Computed values

Li15Au4 (I-43d) by PET-MAD corrected by r2SCAN, by thermodynamic integration => DFT-corrected MLIP melting temperature 557 K, enthalpy of fusion from a DFT-corrected potential 97 kJ/mol, solid-to-liquid volume change predicted by a DFT-corrected ML potential 5.3 %